Simulation summary

r2SCAN gives AuSr₂N (space group R3m) an elastic stiffness C11 of 78.0 GPa, an elastic stiffness C12 of 34.0 GPa, an elastic stiffness C13 of 29.3 GPa, an elastic stiffness C33 of 91.4 GPa, an elastic stiffness C44 of 25.8 GPa and an elastic stiffness C14 of 0.4 GPa.

r2SCAN predicts that ZrTi2AuO (space group P4/mmm) has a formation energy of -1.4 eV/atom.

r2SCAN+rVV10 gives Ga₅AuTe₈ (space group C2) a valence-band separation E_v1 − E_v2 of 0.04 eV.

r2SCAN predicts that InAgSe₂ (space group R3̄m) has an imaginary dielectric function ε_2 (interband only) at 0.5 eV of 6.9, an imaginary dielectric function ε_2 (interband only) at 0.75 eV of 2.2, an imaginary dielectric function ε_2 (interband only) at 1 eV of 1.2, an imaginary dielectric function ε_2 (interband only) at 1.25 eV of 0.89, an imaginary dielectric function ε_2 (interband only) at 1.5 eV of 0.99 and an imaginary dielectric function ε_2 (interband only) at 2 eV of 2.3.

r2SCAN+rVV10 predicts that CrGaGeS₅ (space group Cmc2₁) has a net magnetic moment μ of 0.0 μB/atom.

r2SCAN+rVV10 predicts that 3C-Ag(100) grown on monoclinic MgGeO₃(110) (remark: this method failed a lab check: work of separation) has an ideal work of separation (W_sep) of 0.654 J m⁻².

r2SCAN predicts that Ga₂Y₄O (space group I4/mmm) (remark: metallic, and in good metals electrons carry most of the heat) has a B/G of 1.49, a longitudinal sound velocity v_L of 5.28 km/s, a transverse elastic wave velocity v_t of 3.14 km/s, a v_m of 3.48 km/s, a T_Debye of 363 K and an amorphous limit of the lattice thermal conductivity of 0.79 W/m·K.

HSE06 predicts that an oxygen divacancy (Va_O–Va_O) in wurtzite BeO has a (2+/+) CTL above the VBM of 4.01 eV, a (2+/+) CTL below the CBM of 5.57 eV, a (+/0) CTL above the VBM of 4.15 eV, a (+/0) CTL below the CBM of 5.42 eV, a (0/−) CTL above the VBM of 7.80 eV and a (0/−) CTL below the CBM of 1.78 eV.

r2SCAN gives Gd2AuGe (space group Amm2) an intraband plasma frequency of 2.77 eV, an rms Fermi velocity ⟨v_F²⟩^(1/2) of 3.53 ×10⁵ m/s, a ρ_0 × λ of 25.0 ×10⁻¹⁶ Ω m², a min. plasma freq. of 2.06 eV, a largest principal plasma frequency of 3.41 eV and a ρλ product along the best axis of 19.7 ×10⁻¹⁶ Ω m².

r2SCAN gives BaSrMnCu2As2O2 (space group I4mm) a modulus of the oxygen nuclear quadrupole coupling e²Qq/h of 4.37 MHz and a max. NQR freq. (O) of 1.25 MHz.

r2SCAN gives ordered GeSe₀.₈S₀.₂ (space group C2/m) an elastic stiffness C11 of 112 GPa, an elastic stiffness C12 of 46.6 GPa, an elastic stiffness C13 of 29.5 GPa, an elastic stiffness C22 of 125 GPa, an elastic stiffness C23 of 16.9 GPa and an elastic stiffness C33 of 142 GPa.

HSE06 gives BiTbO₃ (space group R3c) (remark: 4f levels left out) a calculated band gap of 4.4 eV.

r2SCAN+rVV10 predicts that La3PS2 (space group P-3m1) has an imaginary dielectric function ε_2 (interband only) at 0.5 eV of 7.1, an imaginary dielectric function ε_2 (interband only) at 0.75 eV of 1.8, an imaginary dielectric function ε_2 (interband only) at 1 eV of 1.0, an imaginary dielectric function ε_2 (interband only) at 1.25 eV of 0.75, an imaginary dielectric function ε_2 (interband only) at 1.5 eV of 0.63 and an imaginary dielectric function ε_2 (interband only) at 2 eV of 1.2.

EAM (force field) predicts that Zr2TiPt (space group P4/mmm) (on the lattice of Zr2TiNi) has a frequency of the lowest Γ-point optical mode (negative values denote imaginary frequencies) of 123.2 cm^-1.

r2SCAN predicts that YZnGa3 (space group C2) has an occupation n_4p per Ga atom of 2.5 and an occupied Ga 4p band center relative to the Fermi level of -4.10 eV.

r2SCAN predicts that a dilute Sc solute in Co2Al5 (space group P63/mmc) (remark: it replaces Al) has an E_sol at the solubility limit of 1.17 eV and a volume change of 6.6 Å³ per solute atom.